Simulation summary

Formula; Symmetry; Functional; Sommerfeld parameter γ [mJ/(mol K²)]
Co4 Fe1 Sn5; P4/mmm, #123; PBEsol+DMFT; 49.54
ordered Hf0.5Zr0.5IrCoCd; P-4m2, #115; PBEsol+DMFT; 3.012
Al1 Ni2 Y1; P4/mmm, #123; PBEsol+DMFT; 6.316
Cu1 Nb1 Pd1 Ru1; Pmmm, #47; PBEsol+DMFT; 2.224